PBEsol run on TaTiRu2 (space group #123) finished: density of states within about 0.2 eV of the Fermi level = 0.776 states/eV per atom, mean Fermi velocity = 3.386 10⁵ m/s, shear modulus (Hill average) = 87.29 GPa, Young's modulus (Hill average) = 234.8 GPa, elastic constant C11 = 384.1 GPa, elastic constant C12 = 150.1 GPa
r2SCAN run on gray tin (tin), +1% (001) biaxial strain, out-of-plane dimension fixed finished: density of states within about 0.2 eV of the Fermi level = 0.037 states/eV per atom, energy relative to the unstrained cell = 2.105 meV/atom, mean in-plane stress, positive in tension = 0.921 GPa
PBE run on body-centered cubic elemental silver finished: density of states within about 0.2 eV of the Fermi level = 0.284 states/eV per atom, mean Fermi velocity = 13.87 10⁵ m/s, energy relative to the fcc structure = 30.88 meV/atom
r2SCAN run on TiW3 (space group #65) finished: density of states within about 0.2 eV of the Fermi level = 0.704 states/eV per atom, mean Fermi velocity = 4.911 10⁵ m/s, Drude plasma energy (mean over directions) = 6.305 eV, resistivity times mean free path, ρλ (mean over directions) = 8.249 10⁻¹⁶ Ω m²
PBEsol run on Hf2Ni (space group #140) finished: density of states within about 0.2 eV of the Fermi level = 0.978 states/eV per atom, Drude plasma energy (mean over directions) = 2.319 eV, Drude plasma energy (in the basal plane) = 2.278 eV, Drude plasma energy (along c) = 2.398 eV, resistivity times mean free path, ρλ (mean over directions) = 20.05 10⁻¹⁶ Ω m², resistivity times mean free path, ρλ (in the basal plane) = 20.11 10⁻¹⁶ Ω m²
PBE+SOC run on tricopper antimonide (Cu3Sb) (space group #225) finished: density of states within about 0.2 eV of the Fermi level = 0.270 states/eV per atom, mean Fermi velocity = 6.416 10⁵ m/s
r2SCAN run on Na (space group Im-3m) finished: density of states within about 0.2 eV of the Fermi level = 0.442 states/eV per atom, mean Fermi velocity = 11.21 10⁵ m/s, Drude plasma energy (mean over directions) = 6.114 eV, resistivity times mean free path, ρλ (mean over directions) = 14.30 10⁻¹⁶ Ω m²; vs expt.: plasma energy = 5.71 eV (bcc, optical)
rev-vdW-DF2 run on titanium diantimonide (TiSb2) (space group #140), +1.5% (001) biaxial strain (remark: doubtful) finished: density of states within about 0.2 eV of the Fermi level = 0.299 states/eV per atom
PBE run on hexagonal nickel(II) selenide (space group #194) finished: density of states within about 0.2 eV of the Fermi level = 0.667 states/eV per atom, mean Fermi velocity = 3.974 10⁵ m/s
PBE run on AlNbC2 (space group R-3m) finished: density of states within about 0.2 eV of the Fermi level = 0.185 states/eV per atom, mean Fermi velocity = 6.721 10⁵ m/s
PBEsol run on rock-salt zirconium monocarbide (space group #225), shear strain of +2.25% between the [110] and [001] directions finished: density of states within about 0.2 eV of the Fermi level = 0.153 states/eV per atom, mean Fermi velocity = 5.388 10⁵ m/s, Drude plasma energy (mean over directions) = 3.193 eV, resistivity times mean free path, ρλ (mean over directions) = 31.34 10⁻¹⁶ Ω m², energy relative to the unstrained cell = 3.140 meV/atom, shear stress = 3.543 GPa
PBEsol run on rock-salt TiC (space group Fm-3m), -1.5% uniaxial strain along [111] finished: density of states within about 0.2 eV of the Fermi level = 0.150 states/eV per atom, Drude plasma energy (mean over directions) = 3.608 eV, Drude plasma energy (in the basal plane) = 3.525 eV, Drude plasma energy (along c) = 3.768 eV, resistivity times mean free path, ρλ (mean over directions) = 23.82 10⁻¹⁶ Ω m², resistivity times mean free path, ρλ (in the basal plane) = 25.28 10⁻¹⁶ Ω m²
PBE run on molybdenum mononitride (MoN) (space group #194) finished: density of states within about 0.2 eV of the Fermi level = 0.380 states/eV per atom
PBEsol run on MgPb (space group #12), (100) surface, 5.5 Å thick film (remark: doubtful) finished: density of states within about 0.2 eV of the Fermi level = 0.465 states/eV per atom
WC run on AuGa2 (space group #225) finished: density of states within about 0.2 eV of the Fermi level = 0.313 states/eV per atom, mean Fermi velocity = 11.57 10⁵ m/s, elastic constant C11 = 92.41 GPa, elastic constant C12 = 75.42 GPa
WC run on omega-phase titanium, shear strain of +0.75% between the [11-20] and [0001] directions finished: density of states within about 0.2 eV of the Fermi level = 0.971 states/eV per atom, mean Fermi velocity = 2.296 10⁵ m/s